| formula | symmetry | theory | calculated minimum direct band gap [eV] |
|---|---|---|---|
| Ni₃OF₅ | Pmn2₁ | r2SCAN+U | 1.35 |
| Sr₂AmTiO₆ | P4/mmm | HSE | 2.67 |